When Fe13Ir3 (space group #221) is calculated with DFT (PBEsol), the phonon-limited resistivity along the most conductive direction at 300 K is 15.91 uOhm cm, the average transport spin polarization P (phonon scattering only) is 14 %, the abs(mean current spin polarization), e–ph scattering only is 14 % and the maximum spin polarization of the phonon-limited current over all directions is 14 %.
When Ni5Ag7Zn2Al2Ge2 (space group P4/mmm) (spin-orbit: if heavy) is calculated with r2SCAN meta-GGA, the phonon-limited resistivity along the most conductive direction at 300 K is 10.67 uOhm cm, the maximum-to-minimum directional resistivity ratio is 1.36, the phonon-limited resistivity at 77 K from the Ziman formula (r2SCAN, including any spin-orbit correction) is 2.21 uOhm cm, the phonon-limited TCR at 300 K (r2SCAN, including any SOC correction) is 0.352 % per K, the electron Drude lifetime τD at T = 300 K from r2SCAN, with spin–orbit correction if any is 12.5 fs and the plasma frequency (r2SCAN, with any SOC correction) is 5.78 eV.